Formula & Symmetry & Case & Method & Remark & Result \\
\hline
BaBi2B4O10 & P21/c & - & DFT-r2SCAN & - & G 47.9 GPa; modulus of elasticity 121 GPa; negative ratio of transverse to axial strain 0.26; crystal density 6.37 g/cc; bulk modulus B 75.9 GPa; A_U 1.1 \\
AgCuAl2O4 & P-6m2 & - & DFT-r2SCAN & - & n-type DOS effective mass 0.98 m0; conduction-band effective DOS at 300 K 2.4e+19 cm⁻³; splitting between the lowest and second-lowest conduction bands 1.83 eV; effective mass of a hole (m*_h) 3.5 m0; valence band DOS mass 13 m0; valence band effective density of states N_v at 300 K 1.1e+21 cm⁻³ \\
CsKO & C2/m & - & DFT-r2SCAN & doubtful: it relaxed to a cell whose proportions differ from the given one's by over 8% & mean atomic volume 30.1 A^3/atom \\
Ba4Mg2BiAsSb2 & Pm & - & PET-MAD-S 1.6 (machine-learned potential) & - & VRH shear modulus G 12.69 GPa; isotropic Young's modulus in the Voigt–Reuss–Hill (VRH) scheme 32.67 GPa; ν (Hill average) 0.287; polycrystalline P-wave velocity 2.906 km s⁻¹; v_t (polycrystal) 1.587 km s⁻¹; Debye temperature Θ_D from the average sound velocity 158.0 K \\
alpha-V3S & - & - & DFT-r2SCAN & - & occupation n_3d per V atom 4.1; V 3d-band center vs. E_F (occupied states) -1.79 eV; occupation n_3p per S atom 4.4; S 3p-band center vs. E_F (occupied states) -6.91 eV \\
La2RuPdN & P4/mmm & - & DFT-r2SCAN & - & electric field gradient V_zz at La -20.4 ×10²¹ V/m²; EFG asymmetry parameter η at the La site 0.50; magnitude of the La quadrupole coupling constant 101 MHz; highest La NQR frequency 21.2 MHz; electric field gradient V_zz at Ru -21.1 ×10²¹ V/m²; EFG asymmetry parameter η at the Ru site 0.00 \\
titanium monoxide & P-62m & - & DFT-HSE06 & - & size of the largest magnetic moment inside any titanium atomic sphere 0.30 Bohr magnetons \\
YSc3Mg2 & P4/mmm & - & DFT-r2SCAN & - & ω_p 2.25 eV; v_F,rms 2.18 ×10⁵ m/s; product of resistivity and mean free path 23.5 ×10⁻¹⁶ Ω m²; lowest free-carrier plasma energy 1.94 eV; plasma frequency along the direction where it is highest 2.39 eV; ρλ along the most favorable axis 21.8 ×10⁻¹⁶ Ω m² \\
monoclinic hafnium dioxide & P21/c & vacancy-H pair (V_Hf–H_i) & PBE0 & the host may rearrange around v_Hf–H_i(0); the host may rearrange around v_Hf(-1) & E_b (positive means attraction) for V_Hf′ + H_i• ⇌ (V_Hf-H_i)× 1.70 eV \\
proustite (silver thioarsenite) & - & - & HSE06 + SOC & - & thermoelectric power of the undoped crystal parallel to the a axis at 900 K 113 μV/K; thermoelectric power of the undoped crystal parallel to the c axis at 900 K -378 μV/K \\
MgI2/ZrSe2 vdW heterojunction & - & - & HSE06 with r²SCAN's spin-orbit shift & - & theoretical band gap of ZrSe2 1.08 eV; theoretical band gap of MgI2 4.25 eV \\
Ba2Mg9In3 & C2/c & - & DFT-r2SCAN & - & Ba 5d partial density of states at the Fermi level per eV per Ba atom 0.72; In 5s partial density of states at the Fermi level per eV per In atom 0.017; In 5p partial density of states at the Fermi level per eV per In atom 0.37 \\
Rh3Ga2Al2 & R-3m & - & DFT-r2SCAN & - & L* value 79; CIELAB red-green coordinate a* -3; CIELAB yellow-blue coordinate b* 8; CIELAB chroma 9 \\
Na (110) bonded to Sc2O3 (110) (bixbyite type) & - & - & r²SCAN+rVV10 with HSE06 band edges & - & barrier height Φ_Bn 1.26 eV \\
ζ′-Au5Sn & - & - & PBEsol + SOC & - & superconducting gap Δ 0.055 meV; superconducting London penetration depth 40 nm; coherence length 2300 nm; electronic specific heat coefficient γ including electron-phonon enhancement 6.4 mJ/(K² mol of formula units); N_↑(E_F) + N_↓(E_F) 0.31 per eV per atom; intraband plasma frequency Ω_p 6.0 eV \\
SrSn3 & R-3m & - & DFT-r2SCAN & - & resistivity–mean free path product along the worst axis 28.8 ×10⁻¹⁶ Ω m² \\